DFT results

When Zr12Al3Sb in Pmmm is calculated with DFT-r2SCAN, the total spin mag. moment incl. SO coupling is 2.56 μB per formula unit.

We ran r2SCAN+rVV10 on La3SnN in P6_3/mmc and found that its total spin mag. moment incl. SO coupling is 1.07 μB per formula unit.

We ran DFT-r2SCAN on Ag7PbF12 in Cm and found that its total spin mag. moment incl. SO coupling is 2.95 μB per formula unit.

When Ta4CrRu3 in P4/mmm is calculated with DFT-r2SCAN, the total spin mag. moment incl. SO coupling is 0.47 μB per formula unit.

We ran DFT-r2SCAN on Ni5Ir3 in P4/mmm and found that its total spin mag. moment incl. SO coupling is 3.89 μB per formula unit.

We ran DFT-r2SCAN on Y6NiIr5 in Cmmm and found that its total spin mag. moment incl. SO coupling is 0.72 μB per formula unit.

We ran r2SCAN+U on CsRb2PuI8 in P2/m and found that its total spin mag. moment incl. SO coupling is 0.01 μB per formula unit.

We ran DFT-r2SCAN on AcGaIO6 in P312 and found that its total spin mag. moment incl. SO coupling is 0.98 μB per formula unit.

We ran r2SCAN+U on Ni3Sn(PO4)4 in Pm and found that its total spin mag. moment incl. SO coupling is 4.00 μB per formula unit.

When La2Rh4GeSb3 in P-4m2 is calculated with DFT-r2SCAN, the total spin mag. moment incl. SO coupling is 0.65 μB per formula unit.

When Ba3Ta2N5F2 in I4/mmm is calculated with DFT-r2SCAN, the total spin mag. moment incl. SO coupling is 0.67 μB per formula unit.

We ran DFT-r2SCAN on NiIr in Cm and found that its total spin mag. moment incl. SO coupling is 1.03 μB per formula unit.

We ran r2SCAN+rVV10 on Y2Sb in I4/mmm and found that its total spin mag. moment incl. SO coupling is 1.19 μB per formula unit.

We ran DFT-r2SCAN on HfNi9Zn2 in P4/mmm and found that its total spin mag. moment incl. SO coupling is 2.97 μB per formula unit.

When Nb6InSn in Pm-3 is calculated with DFT-r2SCAN, the total spin mag. moment incl. SO coupling is 0.01 μB per formula unit.

We ran DFT-r2SCAN on Rb4K2Hg2O in C2/m and found that its total spin mag. moment incl. SO coupling is 0.49 μB per formula unit.